{"formula": "Ba3Ag4Sn8", "sg": "C2/m, #12", "xc": "r2SCAN", "plasma frequency ωp [eV]": 3.19, "Fermi-surface rms average of vF [×10⁵ m/s]": 6.39, "product of electrical resistivity ρ and carrier mean free path λ [×10⁻¹⁶ Ω m²]": 32.4, "ħω_p,min [eV]": 2.41, "largest principal plasma frequency [eV]": 3.79, "ρλ along the most favorable axis [×10⁻¹⁶ Ω m²]": 23.9}
{"formula": "Sr2C3", "sg": "C2/m, #12", "xc": "r2SCAN+rVV10", "ρ [g/cm3]": 4.08, "energy above the convex hull of competing phases [meV/atom]": -68, "cohesive energy Ec [eV atom⁻¹]": 5.60}